C22H14Br2O2 in P-1 | r2SCAN+rVV10 | energy above hull 224 meV/atom | cohesive energy 5.32 eV/atom | density 1.89 g/cm³
Cs3CaZn2F9 in P-3m1 | DFT (r2SCAN) | energy above hull 27 meV/atom | cohesive energy 4.09 eV/atom | density 5.12 g/cm³
GeICl in Pnma | r2SCAN+rVV10 | energy above hull 17 meV/atom | cohesive energy 2.89 eV/atom | density 4.31 g/cm³ | formation energy with spin-orbit coupling -0.611 eV/atom
C4H9NO2S in P-1 | r2SCAN+rVV10 | energy above hull 102 meV/atom | cohesive energy 4.27 eV/atom | density 1.57 g/cm³
B6N6H10 in C2/c | r2SCAN+rVV10 | energy above hull 123 meV/atom | cohesive energy 4.74 eV/atom | density 1.32 g/cm³
TlMnBr6 in C2/m | r2SCAN+U+rVV10 | energy above hull 101 meV/atom | density 5.21 g/cm³ | formation energy with spin-orbit coupling -0.650 eV/atom
Li3Bi2PuS6 in C2/m | DFT (r2SCAN) | energy above hull 3 meV/atom | cohesive energy 3.72 eV/atom | density 5.60 g/cm³ | formation energy with spin-orbit coupling -1.134 eV/atom
Li8Mn4O11 in P1 | r2SCAN+U | energy above hull 13 meV/atom | density 3.72 g/cm³
TlH3Cl6 in R3m | r2SCAN+rVV10 | energy above hull 81 meV/atom | cohesive energy 2.40 eV/atom | density 2.67 g/cm³ | formation energy with spin-orbit coupling -0.665 eV/atom
FeZrTaO6 in P42nm | r2SCAN+U | energy above hull 41 meV/atom | density 6.67 g/cm³ | formation energy with spin-orbit coupling -2.966 eV/atom
lanthanum tantalum oxynitride (LaTaON2) in P1 | DFT (r2SCAN) | energy above hull 0.0 meV/atom | cohesive energy 7.11 eV/atom | density 9.08 g/cm³ | formation energy with spin-orbit coupling -2.248 eV/atom
C6H7ClN2O2 in P-1 | r2SCAN+rVV10 | energy above hull 369 meV/atom | cohesive energy 4.61 eV/atom | density 1.64 g/cm³
LaYPdSe3 in P21/m | DFT (r2SCAN) | energy above hull 29 meV/atom | cohesive energy 5.16 eV/atom | density 6.42 g/cm³
In3O4F in Cc | DFT (r2SCAN) | energy above hull 84 meV/atom | cohesive energy 4.37 eV/atom | density 6.59 g/cm³
C8H16CaO9P2 in C2/c | r2SCAN+rVV10 | energy above hull 79 meV/atom | cohesive energy 4.70 eV/atom | density 1.72 g/cm³
Na2CuInF7 in Pnma | DFT (r2SCAN) | energy above hull 2 meV/atom | cohesive energy 3.96 eV/atom | density 4.17 g/cm³